According to DFT-PBE, MnO [R-3m] has a net magnetic moment of 0.00 μB per formula unit.
At the DFT-r2SCAN level, PrSi₂ [I4₁/amd] (remark: 4f moments left out) shows a net magnetic moment of 0.00 μB per formula unit.
According to r2SCAN+rVV10, LuOF [R3̄m] has a net magnetic moment of 0.00 μB per formula unit.
According to DFT-r2SCAN, Ru₃SmB₂ [P6/mmm] (remark: 4f moments left out) has a net magnetic moment of 0.00 μB per formula unit.
According to r2SCAN+rVV10, SnGaBi₂Te₆ [P3̄m1] has a net magnetic moment of 0.00 μB per formula unit.
According to DFT-r2SCAN, filled beta-Mn-type Re₂Mo₃C has a net magnetic moment of 0.00 μB per formula unit.
At the r2SCAN+rVV10 level, VLiS₂ [R3̄m] (remark: the magnetic order is undecided) shows a net magnetic moment of 0.00 μB per formula unit.
According to DFT-PBE, CoFeB₂ [P2₁/m] (remark: other calculations of this phase find no net moment) has a net magnetic moment of 1.02 μB per formula unit.
At the r2SCAN+U+rVV10 level, MnF₃ [P6/m] shows a net magnetic moment of 4.0 μB per formula unit.
According to DFT-PBEsol, VNa₂SiO₅ [P4/nmm] (remark: the magnetic order is undecided) has a net magnetic moment of 1.00 μB per formula unit.
At the r2SCAN+rVV10 level, AgCu2SbS4 [I-42m] shows a net magnetic moment of 0.00 μB per formula unit.
According to DFT-HSE06, BiCdCaSrAs [Cmc2₁] has a net magnetic moment of 0.00 μB per formula unit.
According to DFT-r2SCAN, Ti3Mo [Fm-3m] has a net magnetic moment of 2.66 μB per formula unit.
According to DFT-PBEsol, Ni₃Co₄Ru [Pmm2] (remark: another spin order may be lower) has a net magnetic moment of 7.09 μB per formula unit.
According to AM05, CoPt₂W [Cmcm] has a net magnetic moment of 0.41 μB per formula unit.
At the DFT-PBEsol level, Tc₂MoSi [P4/mmm] shows a net magnetic moment of 0.00 μB per formula unit.